HSE12s gives the (11-20) surface plane of SrAu2Ga2Sn (P-3m1) (t_film = 6.8 Å) a theoretical band gap of 0.00 eV.

r2SCAN+U gives CaCoF6 (R-3) (remark: without LO-TO splitting) a highest zone-center phonon of 623 cm-1.